Computed values

Compound	Symmetry	Method	Unit-cell parameter a [Å]	Cell parameter along the c axis [Å]	Mass per unit volume [g/cm3]	⟨d$_{NN}$⟩ [Å]	Smallest first-neighbour distance of platinum [Å]	d$_{max}$ from Pt to its first coordination shell [Å]	lab value
NiAs-type PtSn	#194	DFT (PBEsol)	4.124	5.442	13.00	2.732	2.721	2.742	a = 4.104, c = 5.436 Å (NiAs type, 298 K), density = 13.18 g/cm³ (niggliite, nickeline group)